First-principles data

When α-titanium nitride iodide is calculated with rev-vdW-DF2, the unit cell volume (Z = 2) is 125.0 Å³ and the volume per atom is 20.84 Å³.
When SrMgZrPt2 [I-4m2] is calculated with HSE12s, the unit-cell volume is 227.2 Å³, the number of atoms in the cell is 10 and the volume per atom is 22.72 Å³.
We ran SCAN+rVV10 on BaPtH2 [R-3m] and found that its volume of the conventional unit cell (hexagonal axes, Z = 3) is 221.7 Å³.
When Sn2Si3CGe4 [R3m] is calculated with PET-MAD-S 1.6 (machine-learned potential), the cell volume (hexagonal axes, Z = 3) is 654.7 Å³.
When HfZrTi2Mo2N6 [Pm] is calculated with r²SCAN, the volume of the conventional unit cell is 127.1 Å³, the number of formula units Z is 1 and the volume per atom is 10.59 Å³.
We ran r²SCAN on Lu3AlN2 [P63/mmc] and found that its volume of the conventional unit cell is 199.6 Å³ and its number of formula units Z is 2.
When Co2NiSi6 [P-3m1] is calculated with mBEEF, the unit cell volume (Z = 1) is 111.6 Å³.
When MgZn3S2Se2 [P3m1] is calculated with PBE+D3, the unit cell volume is 174.2 Å³ and the number of formula units Z is 1.
When Sr3VAsO8 [R3m] is calculated with r²SCAN, the unit cell volume (hexagonal axes) is 545.5 Å³, the number of atoms in the cell is 39 and the volume per atom is 13.99 Å³.
We ran PBEsol on CoIrNi2Cu8 [I4/mmm] and found that its unit cell volume is 272.0 Å³ and its number of formula units Z is 2.
When MgGaCl3 [R-3c] is calculated with r²SCAN, the unit cell volume (hexagonal axes, 30 atoms) is 704.4 Å³.
We ran SevenNet-0 (machine-learned potential) on Nb2PtAl3 [P3m1] (remark: doubtful: it relaxed to a cell whose proportions differ from the given one's by over 8%) and found that its volume of the conventional unit cell is 101.6 Å³ and its number of formula units Z is 1.
We ran MACE-MPA-0 (machine-learned potential) on SnSi11 [Cm] and found that its cell volume is 518.8 Å³, its number of atoms in the cell is 24 and its volume per atom is 21.62 Å³.
When Pt2Al3 [P-3m1] is calculated with PBEsol, the volume of the conventional unit cell is 79.35 Å³ and the number of formula units Z is 1.
We ran r²SCAN on CaHgBr2 [R-3m] and found that its conventional cell volume (hexagonal axes, Z = 3) is 503.8 Å³.
We ran r²SCAN on Fe3Ga2Al6 [P-1] and found that its conventional cell volume is 304.5 Å³ and its number of atoms in the cell is 22.
When galena (PbS) [Fm-3m] is calculated with LDA, the unit cell volume is 198.8 Å³, the number of formula units Z is 4 and the volume per atom is 24.85 Å³.
When InSiTe2S [C2] is calculated with HSE06+D3(BJ), the unit cell volume is 528.5 Å³ and the number of atoms in the cell is 20.
When Hf3TiAl2C2 [P3m1] is calculated with PET-MAD-S 1.6 (machine-learned potential), the cell volume is 126.1 Å³, the number of atoms in the cell is 8 and the volume per atom is 15.76 Å³.
When TaRu2In [Fm-3m] is calculated with r²SCAN, the volume of the conventional unit cell (16 atoms) is 253.5 Å³.
When L10 TiGa [P4/mmm] is calculated with PBEsol, the volume of the unit cell is 30.16 Å³ and the number of atoms in the cell is 2.
When rock-salt zirconium nitride is calculated with revTPSS, the cell volume (Z = 4) is 96.24 Å³.
We ran MACE-MPA-0 (machine-learned potential) on SrNi2Ga2 [P4/nmm] and found that its volume of the unit cell is 183.8 Å³, its number of atoms in the cell is 10 and its volume per atom is 18.38 Å³.
When LiHf2Re [Fm-3m] is calculated with r²SCAN, the cell volume (16 atoms) is 279.7 Å³.
When SnZrSe4 [I-4] is calculated with PBEsol, the cell volume (12 atoms) is 364.4 Å³.
When α-cesium tin iodide is calculated with PET-OMat-S (machine-learned potential), the conventional cell volume is 249.8 Å³ and the number of atoms in the cell is 5.
We ran rMS-RPBEl on Mg5Se2Te3 [I-4m2] and found that its cell volume is 634.0 Å³, its number of formula units Z is 2 and its volume per atom is 31.70 Å³.
When TiNbC [Cm] is calculated with PBEsol, the cell volume V (Z = 6) is 238.1 Å³.
When RuOsSi2 [P21] is calculated with r²SCAN, the cell volume V (16 atoms) is 211.7 Å³.
When Y5Si3N9 [Cmce] is calculated with r²SCAN, the unit cell volume (136 atoms) is 1718 Å³.
When TiPt6Pd [P4/mmm] is calculated with PBEsol, the cell volume V (8 atoms) is 118.5 Å³ and the volume per atom is 14.82 Å³.
We ran r²SCAN+rVV10 on Li2HfSe3 [C2/m] and found that its volume of the conventional unit cell is 483.8 Å³ and its number of atoms in the cell is 24.